Simulation summary

CdS (Cmc21)
functional: PET-OMAD-S (machine-learned potential)
cell volume V: 198.0 Å³
number of atoms in the cell: 8

P1 Re2 (Pnma, No. 62)
functional: r2SCAN meta-GGA
cell volume V (Z = 4): 163.7 Å³
volume per atom: 13.64 Å³

O3 Sn1 Sr1 (Cmcm, No. 63)
functional: r2SCAN meta-GGA
cell volume V: 264.7 Å³
number of formula units Z: 4

Ti4CH3 (R-3m)
functional: r2SCAN meta-GGA
cell volume V (hexagonal axes, 24 atoms): 228.5 Å³

Sn3 Sr2 (P4/mbm, No. 127)
functional: r2SCAN meta-GGA
cell volume V: 325.2 Å³
number of atoms in the cell: 10

P2 Si3 Zn1 (I-4, No. 82)
functional: LAK
cell volume V: 1190 Å³
number of atoms in the cell: 60

Hf1 Pd2 Se2 Te4 (P3m1, No. 156)
functional: PBE+D3(BJ)
cell volume V: 215.0 Å³
number of atoms in the cell: 9

I1 In1 (Cmcm, No. 63)
functional: r2SCAN meta-GGA
cell volume V: 302.3 Å³
number of atoms in the cell: 8
volume per atom: 37.79 Å³

HfSeTe (I212121)
functional: MACE-MPA-0 (machine-learned potential)
cell volume V (Z = 4): 453.7 Å³

Rb1 Sc1 Te2 (I4/mcm, No. 140)
functional: r2SCAN+rVV10
cell volume V (16 atoms): 587.4 Å³

O4 Ti1 Tl4 (P-1, No. 2)
functional: r2SCAN meta-GGA
cell volume V (18 atoms): 429.8 Å³
volume per atom: 23.88 Å³

Zr4InSiC2 (P-6m2)
functional: DFT (PBEsol)
cell volume V (8 atoms): 134.8 Å³

Au1 Hf3 Zn2 (P-3m1, No. 164)
functional: PET-MAD-S 1.6 (machine-learned potential)
cell volume V (Z = 1): 109.6 Å³
volume per atom: 18.26 Å³

As1 F6 H1 K2 (P1, No. 1)
functional: r2SCAN meta-GGA
cell volume V: 172.1 Å³
number of atoms in the cell: 10
volume per atom: 17.21 Å³

BiInO3 (R3c)
functional: r2SCAN meta-GGA
cell volume V (hexagonal axes, 30 atoms): 435.0 Å³

Al3 In4 P4 Sb3 (R3m, No. 160)
functional: DFT (PBEsol)
cell volume V (hexagonal axes): 1130 Å³
number of atoms in the cell: 42

In6 Pr1 Pt2 Sn1 (I4/mmm, No. 139)
functional: r2SCAN+rVV10
cell volume V: 465.0 Å³
number of formula units Z: 2
volume per atom: 23.25 Å³

Cd1 Mg1 Se4 Zn2 (Cm, No. 8)
functional: DFT (PBEsol)
cell volume V: 394.1 Å³
number of atoms in the cell: 16

Ni (Fm-3m)
functional: DFT (PBE)
cell volume V (4 atoms): 43.56 Å³

NaLiSiB3 (P-3m1)
functional: r2SCAN meta-GGA
cell volume V: 167.3 Å³
number of atoms in the cell: 12
volume per atom: 13.94 Å³

Sr2Au2O5 (P42/m)
functional: r2SCAN meta-GGA
cell volume V: 273.8 Å³
number of formula units Z: 2

H1 Rb1 Te1 (P2_1/m, No. 11)
functional: r2SCAN meta-GGA
cell volume V (Z = 2): 210.0 Å³
volume per atom: 35.00 Å³

ZrV2N (P4/nmm)
functional: DFT (PBEsol)
cell volume V (Z = 2): 101.9 Å³

Ba2 N1 Sb1 Sr1 (P4/mmm, No. 123)
functional: r2SCAN meta-GGA
cell volume V (5 atoms): 158.6 Å³

Bi1 Cu3 Ni4 O12 (Im-3, No. 204)
functional: r2SCAN meta-GGA
cell volume V: 373.2 Å³
number of formula units Z: 2

Cu4 Pd1 Sr1 (F-43m, No. 216)
functional: r2SCAN meta-GGA
cell volume V (24 atoms): 369.1 Å³

ice VIII (H2O) (I4_1/amd, No. 141)
functional: PBE+D3(BJ)
cell volume V (Z = 8): 149.5 Å³

Br5 In1 Pb1 Sn1 (C2/c, No. 15)
functional: r2SCAN+rVV10
cell volume V: 1179 Å³
number of formula units Z: 4

C15H13NO (Cc, No. 9)
functional: r2SCAN+rVV10
cell volume V (120 atoms): 1072 Å³

O2 Sr1 (Immm, No. 71)
functional: DFT-LDA
cell volume V (Z = 2): 86.61 Å³

SnPbAuCl7 (P1)
functional: DFT (PBEsol)
cell volume V (10 atoms): 272.7 Å³
volume per atom: 27.27 Å³

Cd2 S1 Se1 (P4/mmm, No. 123)
functional: DFT (PBEsol)
cell volume V: 84.56 Å³
number of formula units Z: 1